Calculated properties

Crystal; Symmetry; Functional; Result
LuSc3Zn2In2; I4mm; HSE06; "unit cell volume (Z = 2) 339.1 Å³; volume per atom 21.19 Å³"
ordered Sn0.875Ge0.125; P-43m, cubic; GFN1-xTB (tight binding); "cell volume V 261.2 Å³; number of atoms in the cell 8"
LaSrO; C2/m, monoclinic; r²SCAN+rVV10; volume of the conventional unit cell (24 atoms) 896.2 Å³
AlScO3; R3c, rhombohedral; SevenNet-0 (machine-learned potential); "unit cell volume (hexagonal axes) 301.8 Å³; number of atoms in the cell 30"
LiInO; P4/mmm, tetragonal; PBE+D3; unit cell volume (3 atoms) 40.39 Å³
ZnCaSiGeN4; I-4, tetragonal; N12; "unit-cell volume 186.7 Å³; number of formula units Z 2"
Bi2CaS3O; Cm, monoclinic; PBEsol; "volume of the conventional unit cell 339.2 Å³; number of atoms in the cell 14"
Ga2Na2S3Se; C2, monoclinic; PBEsol; "conventional cell volume 373.5 Å³; number of formula units Z 2"
RhHoSb; Pnma, orthorhombic; r2SCAN; "cell volume V 250.3 Å³; number of formula units Z 4"
BaCuZn2; R3m; r²SCAN+SOC; "unit-cell volume (hexagonal axes) 281.6 Å³; number of atoms in the cell 12"
cubic PbHfO3; Pm-3m; TPSS; "cell volume 70.71 Å³; number of atoms in the cell 5"
Fe2B3; Cmcm, orthorhombic; PBEsol; "unit cell volume 147.9 Å³; number of formula units Z 4; volume per atom 7.393 Å³"
InW3; Pm-3n, cubic; r2SCAN; "unit cell volume (8 atoms) 133.1 Å³; volume per atom 16.64 Å³"
SnMgN2; P3m1, trigonal; PBE; "unit-cell volume (4 atoms) 57.77 Å³; volume per atom 14.44 Å³"
NbAlCa2O6; P21/c, monoclinic; r²SCAN0; cell volume (Z = 2) 217.6 Å³
Au2Mo3; I4/mmm, tetragonal; SevenNet-l3i5 (machine-learned potential); "conventional cell volume (10 atoms) 170.0 Å³; volume per atom 17.00 Å³"